First-principles data

Formula	Space group	Case	Functional	Result	experiment
KPt4Ge4	I422	-	r²SCAN	electrons per atom (filled shells, Ge 4p) 2.7; band centre from the Fermi level (filled shells, Ge 4p) -4.33 eV	-
SrAg3Co4O12	Im-3	-	r2SCAN+U	interband ε2 (0.5 eV) 11; interband ε2 (0.75 eV) 14; interband ε2 (1 eV) 12; interband ε2 (1.25 eV) 8.5; interband ε2 (1.5 eV) 6.7; interband ε2 (2 eV) 8.4	-
RbCl	P6_3/mmc	-	BLYP	calculated band gap 4.38 eV	RbCl (NaCl type, Fm-3m): band gap 8.2 eV
chalcopyrite AgAlS2	-	(101)-oriented surface, top layer S, then Al, from the bulk band edges	r²SCAN	surface ionization energy 6.46 eV	-
AuSb	Cmcm	-	r2SCAN+rVV10	states at the Fermi level 0.41 per eV per atom	-
BaAgNpSe3	Cmcm	-	r2SCAN+rVV10	volume 27.7 Å³/atom	-
MgI2	P3m1	nanosheet, 4-layer	optB86b-vdW	surface ionization energy 6.52 eV	-
trigonal Te(10-10)/tetragonal AlInP2(001) [zincblende (100)] junction	-	-	r2SCAN+rVV10	work of separation 0.806 J/m²; shortest distance across 2.51 Å; interface dipole 0.639 eV	-
As4Te3	R-3m	same cell size and shape as As4Se3	r2SCAN+D4	density of states within about 0.2 eV of the Fermi level 0.197 states/eV per atom	-
La2GeS	I4_1/amd	(100)-oriented surface, top layer La2GeS, then La2GeS	r2SCAN+rVV10	work function 3.27 eV	-
RbMoH2Cl8	P-1	-	r2SCAN+U+rVV10	other spins edge below the valence band top 0.48 eV; other spins edge above the conduction band bottom 0.79 eV	-
Hf4Ru5In	P4/mmm	-	r²SCAN	absorption of a small sphere in water (400 to 700 nm) 9.5 μm²/μm³; absorption of a small sphere in water (700 to 1350 nm) 4.0 μm²/μm³	-